Computed values

Cs5GdO4 in Pmmn, no. 59 by r²SCAN -> heat of formation -1.77 eV per atom
thallium(I) orthovanadate in Pmc21, no. 26, no spin by r²SCAN -> heat of formation -1.68 eV per atom
scheelite-type sodium lanthanum tungstate in I-4, no. 82 by r²SCAN -> heat of formation -2.75 eV per atom
WMo2Pt in P4/mmm, no. 123 by r²SCAN -> heat of formation -0.05 eV per atom